Simulation summary

Ca6ZrSe8 [Fm-3m] | PET-OMat-S+D3(BJ) (machine-learned potential) | average volume per atom: 26.4 Å3/atom
Sc3CuAl3Si2 [P-62m] | r²SCAN | interband ε_2 at 0.5 eV: 26 | interband ε_2 at 0.75 eV: 22 | interband ε_2 at 1 eV: 29 | interband ε_2 at 1.25 eV: 32 | interband ε_2 at 1.5 eV: 26 | interband ε_2 at 2 eV: 26
Ba4Bi3CuO12 [Im-3m] | HSE | largest absolute integrated magnetization in any Cu atomic sphere: 0.54 Bohr magnetons
Li2TlSbO4 [I-42m] | HSE | computed energy gap: 2.81 eV
Sr4TaVN2O6 [Amm2] | GGA-PBEsol | average volume per atom: 13.9 Å3/atom
FeGa2Se3S [P1] | r²SCAN | elastic stiffness C45: 0.1 GPa | elastic stiffness C46: -0.1 GPa | elastic stiffness C56: 0.4 GPa
TiPt2S2Se4 [P3m1] | vdW-DF2 | formation energy: -0.66 eV atom⁻¹
Nd3Au3As4 [I-43d], (310) surface | r²SCAN (remark: perhaps lowered by a distortion) | surface energy σ: 0.88 J/m2
Sn2TaNbTe4 [P-6m2] | r2SCAN+rVV10 | V_zz at the Sn nucleus: 9.89 ×10²¹ V/m² | EFG asymmetry (Sn): 0.00 | V_zz at the Ta nucleus: -14.3 ×10²¹ V/m² | EFG asymmetry (Ta): 0.00 | size of the Ta NMR quadrupolar coupling C_Q: 1093 MHz | highest Ta NQR frequency: 234 MHz
Mn2CoIr [I-4m2] | r²SCAN | mean Bader charge on manganese atoms: 0.62 e | mean Bader charge on cobalt atoms: 0.05 e | mean Bader charge on iridium atoms: -1.30 e
Rb4Y3SbS8 [R-3m] | r2SCAN+rVV10 | energy above the ground-state hull: 17 meV per atom | E_coh per atom: 4.57 eV atom⁻¹ | calculated density: 3.79 g cm⁻³ | E_form (SOC): -1.835 eV atom⁻¹
Ba10Cu5O17 [P-1] | r²SCAN | elastic stiffness C11: 134 GPa | elastic stiffness C12: 55.8 GPa | elastic stiffness C13: 53.7 GPa | elastic stiffness C22: 144 GPa | elastic stiffness C23: 71.7 GPa | elastic stiffness C33: 141 GPa